## Tl$_2$PuF$_6$ (Immm, No. 71)
r2SCAN+U results
magnetic moment at the Pu site: 3.55 Bohr magnetons

## C10H12Br4CuN2 (C2/c)
r2SCAN+rVV10 results
magnetic moment at the Cu site: 0.51 Bohr magnetons

## Zr$_3$Co$_2$Ru (Cmmm, No. 65)
r²SCAN results
magnetic moment at the Co site: 1.52 Bohr magnetons
magnetic moment at the Ru site: 0.15 Bohr magnetons

## MnPd$_3$Au$_2$ (Cmmm, No. 65)
r²SCAN results
magnetic moment at the Mn site: 4.28 Bohr magnetons
magnetic moment at the Au site: 0.04 Bohr magnetons

## BaCuIrO5 (P-1, triclinic)
r²SCAN results
magnetic moment at the Cu site: 0.35 Bohr magnetons

## AgMgCr$_4$Se$_8$ (F$\bar{4}$3m, No. 216)
r²SCAN results
magnetic moment at the Ag site: -0.08 Bohr magnetons
magnetic moment at the Cr site: 2.93 Bohr magnetons

## YNb$_3$Fe$_8$ (P3m1, No. 156)
r²SCAN results
magnetic moment at the Y site: -0.35 Bohr magnetons

## YSc$_8$ (I4/mmm, No. 139)
r²SCAN results
magnetic moment at the Y site: 0.45 Bohr magnetons

## CsPuCl$_4$ (P2$_1$/c, No. 14)
r2SCAN+rVV10 results
magnetic moment at the Pu site: 4.68 Bohr magnetons

## K$_2$AmCl$_8$ (C2/m, No. 12)
r2SCAN+rVV10 results
magnetic moment at the Am site: 5.11 Bohr magnetons

## BaNbF6 (R-3m)
r²SCAN results
magnetic moment at the Nb site: 0.49 Bohr magnetons

## TiTaC (P3m1, No. 156)
r²SCAN results
magnetic moment at the Ti site: 0.14 Bohr magnetons
magnetic moment at the Ta site: 0.06 Bohr magnetons

## FePdPt$_2$ (R3m, No. 160)
r²SCAN results
magnetic moment at the Fe site: 3.29 Bohr magnetons
magnetic moment at the Pd site: 0.28 Bohr magnetons

## CaY$_2$Ni$_9$ (R3m, No. 160)
r²SCAN results
magnetic moment at the Ca site: -0.04 Bohr magnetons

## C$_4$H$_{14}$N$_2$O$_{10}$S$_2$V (P$\bar{1}$, No. 2)
r2SCAN+U+rVV10 results
magnetic moment at the V site: 0.71 Bohr magnetons

## HgMnSbI$_6$ (P312, No. 149)
r2SCAN+U+rVV10 results
magnetic moment at the Hg site: -0.22 Bohr magnetons
magnetic moment at the Mn site: 4.58 Bohr magnetons